DFT results

Mg2CdSe2Te (space group Cmc21, No. 36); r2SCAN; cell volume: 701.6 Å³; number of atoms in the cell: 24
LaAuGe (space group P63/mmc, No. 194); r2SCAN; cell volume: 143.8 Å³; number of formula units Z: 2; volume per atom: 23.97 Å³
ZnSbInS4 (space group Imma, No. 74); r2SCAN; unit cell volume: 633.4 Å³; number of atoms in the cell: 28; volume per atom: 22.62 Å³
Pb4MgTe2SSe2 (space group I4mm, No. 107); PBEsol; unit cell volume (20 atoms): 577.3 Å³
NaLiGa2Te4 (space group P-421m, No. 113); PBEsol (remark: doubtful); unit-cell volume: 497.8 Å³; number of formula units Z: 2
Ba2Si (space group Pnma, No. 62); PBEsol; cell volume (Z = 4): 434.8 Å³
Ca3Ag3AsP2 (space group P-62c, No. 190); PBEsol; unit cell volume: 352.9 Å³; number of formula units Z: 2
CsCuZrBr6 (space group C2); r2SCAN+rVV10; volume of the conventional unit cell: 640.8 Å³; number of formula units Z: 2
Mg4Ir7Ge6 (space group Im-3m, No. 229); r2SCAN; unit-cell volume: 530.4 Å³; number of atoms in the cell: 34
ZnBi2Te4 (space group R-3m, No. 166); LDA; volume of the unit cell (hexagonal axes): 632.6 Å³; number of formula units Z: 3
MgSc2Pd3 (space group P4/mmm, No. 123); mBEEF; cell volume (6 atoms): 103.1 Å³
HfZr2Al (space group P4/mmm, No. 123); r2SCAN; unit-cell volume (Z = 1): 82.80 Å³; volume per atom: 20.70 Å³